Computed values

Within SCAN+rVV10, rhombohedral ZnAs2Te in R3m, no. 160 is found to have a formation energy of -0.1 eV per atom. orthorhombic CuAgCs2Br4 in Fddd, no. 70 was studied in r²SCAN+rVV10, where its electron mass (along b) equals 0.36 m_e, its electron mass (along a) equals 0.36 m_e and its electron mass (along c) equals 0.37 m_e. Within r²SCAN, CsSb(PO4)2 in P-3 is found to have a nearest neighbours (P–O) of 1.48 Å, a nearest neighbours (Sb–O) of 1.96 Å and a nearest neighbours (Cs–O) of 3.14 Å. tetragonal Sn2Ge in P4_2/ncm, no. 138 (temperature: 300) was studied in Boltzmann equation in r²SCAN, where its mean lattice thermal conductivity at 300 K by the Boltzmann equation in r2SCAN equals 14.80 W/(m K), its lattice thermal conductivity in its worst direction at 300 K by the Boltzmann equation in r2SCAN equals 13.09 W/(m K), its ratio of the best direction's lattice thermal conductivity to the worst's at 300 K by the Boltzmann equation in r2SCAN equals 1.20, its mean width of the phonons, as a share of their frequency, at 300 K by the Boltzmann equation in r2SCAN equals 0.71 % and its share of the lattice thermal conductivity that is tunnelling between modes at 300 K by the Boltzmann equation in r2SCAN equals 0.64 %.